We ran r²SCAN+U+rVV10 on Bi2FeO(SeO3)2Cl3 (P21/m) (remark: without LO-TO splitting) and found that its top zone-centre optical mode is 817 1/cm.
When monoclinic TiTaCu2 (P2/m, No. 10) is calculated with GGA-PBEsol (remark: without LO-TO splitting), the top zone-centre optical mode is 232 1/cm.